Computed values

| formula | symmetry | system | functional | result |
|---|---|---|---|---|
| InPSe2S2 | C2 | (100) surface, ending in S over Se, from the bulk band edges | HSE06 | surface electron affinity 3.9 eV |
| tetragonal Ag2InGaS4 | I-4 | electrons as charge carriers | r²SCAN + spin-orbit coupling | highest power factor over relaxation time (300 K) 1.6 ×10¹⁰ W/(m K² s); highest power factor over relaxation time (600 K) 4.3 ×10¹⁰ W/(m K² s); highest power factor over relaxation time (900 K) 7.8 ×10¹⁰ W/(m K² s) |
| HgZn2Te3 | Cc | Al on Zn's site, site 4a at 0.0 0.42 0.0, in the growth that favours it most | r²SCAN+rVV10 with HSE06 band edges | formation energy with Fermi level at valence band top (charge +1) -0.47 eV; formation energy with Fermi level at valence band top (charge 0) 0.96 eV |
| Ba3LaInW2O12 | R3m | - | r²SCAN | distance to the next valence band 0.00 eV |